We ran DFT-r2SCAN on KBaRhO$_{3}$ in #12 and found that its number of electrons in occupied 3p states per K atom is 6.0, its centroid of the occupied K 3p PDOS (E$_{VBM}$ = 0) is -13.52 eV, its number of electrons in occupied 5p states per Ba atom is 5.8, its centroid of the occupied Ba 5p PDOS (E$_{VBM}$ = 0) is -11.96 eV, its number of electrons in occupied 4d states per Rh atom is 7.3 and its centroid of the occupied Rh 4d PDOS (E$_{VBM}$ = 0) is -3.12 eV.
When C$_{18}$H$_{16}$N$_{2}$O$_{2}$S$_{2}$ in #2 is calculated with r2SCAN+rVV10, the number of electrons in occupied 2p states per C atom is 2.7, the centroid of the occupied C 2p PDOS (E$_{VBM}$ = 0) is -5.11 eV, the number of electrons in occupied 1s states per H atom is 0.7, the centroid of the occupied H 1s PDOS (E$_{VBM}$ = 0) is -5.79 eV, the number of electrons in occupied 2p states per O atom is 4.4 and the centroid of the occupied O 2p PDOS (E$_{VBM}$ = 0) is -4.84 eV.
We ran DFT-r2SCAN on CuAg$_{4}$ in #12 and found that its number of electrons in occupied 3d states per Cu atom is 9.8, its band center ε_3d − E$_{F}$ of occupied Cu states is -2.58 eV, its number of electrons in occupied 4d states per Ag atom is 9.9 and its band center ε_4d − E$_{F}$ of occupied Ag states is -4.84 eV.
When Sr$_{5}$Cr$_{3}$O$_{12}$F in #173 is calculated with r2SCAN+U, the number of electrons in occupied 3d states per Cr atom is 3.9, the centroid of the occupied Cr 3d PDOS (E$_{VBM}$ = 0) is -5.03 eV, the number of electrons in occupied 2p states per O atom is 5.0, the centroid of the occupied O 2p PDOS (E$_{VBM}$ = 0) is -4.00 eV, the number of electrons in occupied 2p states per F atom is 5.8 and the centroid of the occupied F 2p PDOS (E$_{VBM}$ = 0) is -4.71 eV.
When YRuPdGe$_{2}$ in #119 is calculated with DFT-r2SCAN, the number of electrons in occupied 4s states per Ge atom is 1.3, the band center ε_4s − E$_{F}$ of occupied Ge states is -9.64 eV, the number of electrons in occupied 4p states per Ge atom is 2.9 and the band center ε_4p − E$_{F}$ of occupied Ge states is -3.90 eV.
We ran DFT-r2SCAN on Li3HoSb2 in P-3m1 and found that its number of electrons in occupied 5d states per Ho atom is 2.0, its number of electrons in occupied 5s states per Sb atom is 1.6, its band center ε_5s − E$_{F}$ of occupied Sb states is -9.55 eV, its number of electrons in occupied 5p states per Sb atom is 4.4 and its band center ε_5p − E$_{F}$ of occupied Sb states is -2.68 eV.
When CaLaIrGe2 in C2/m is calculated with DFT-r2SCAN, the number of electrons in occupied 5d states per La atom is 2.0, the band center ε_5d − E$_{F}$ of occupied La states is -2.55 eV, the number of electrons in occupied 4f states per La atom is 0.2, the band center ε_4f − E$_{F}$ of occupied La states is -1.53 eV, the number of electrons in occupied 5d states per Ir atom is 8.2 and the band center ε_5d − E$_{F}$ of occupied Ir states is -2.46 eV.
When C10H6Cl6CuN2 in C2/c is calculated with r2SCAN+rVV10, the number of electrons in occupied 1s states per H atom is 0.7, the centroid of the occupied H 1s PDOS (E$_{VBM}$ = 0) is -6.31 eV, the number of electrons in occupied 3p states per Cl atom is 5.2 and the centroid of the occupied Cl 3p PDOS (E$_{VBM}$ = 0) is -2.58 eV.